DFT results

## Ta$_{2}$WFe [P4/mmm, #123]
r2SCAN results
5d orbital population per Ta atom (occupied states): 4.0
centroid of the occupied Ta 5d PDOS (E$_{F}$ = 0): -2.51 eV
5d orbital population per W atom (occupied states): 5.1
centroid of the occupied W 5d PDOS (E$_{F}$ = 0): -2.34 eV
3d orbital population per Fe atom (occupied states): 6.8
centroid of the occupied Fe 3d PDOS (E$_{F}$ = 0): -2.14 eV